Calculated properties

With r²SCAN, we obtain for MnPt₅Ge [P4/mmm] an ε_2^inter(0.5 eV) of 45, an ε_2^inter(0.75 eV) of 29, an ε_2^inter(1 eV) of 28, an ε_2^inter(1.25 eV) of 25, an ε_2^inter(1.5 eV) of 27 and an ε_2^inter(2 eV) of 32.
Calculations on Pt4Cu5Ag [Pmmm] with r²SCAN yield an ε_2^inter(3 eV) of 12 and an ε_2^inter(5 eV) of 4.9.
With r²SCAN, we obtain for Fe₂IrGa [F4̄3m] an ε_2^inter(0.5 eV) of 32, an ε_2^inter(0.75 eV) of 22, an ε_2^inter(1 eV) of 15, an ε_2^inter(1.25 eV) of 10, an ε_2^inter(1.5 eV) of 18 and an ε_2^inter(2 eV) of 26.
Calculations on Ru2ZnSi [Cmcm] with r²SCAN yield an ε_2^inter(3 eV) of 13 and an ε_2^inter(5 eV) of 6.5.